Q: What does r²SCAN+rVV10 give for a gallium(010) coating on tantalum disilicide (10−11)?
A: The ideal work of separation (W_sep) is 2.32 J m⁻², the work of adhesion (capped at twice the metal surface energy) is 2.32 J m⁻² and the interfacial spacing d is 1.34 Å.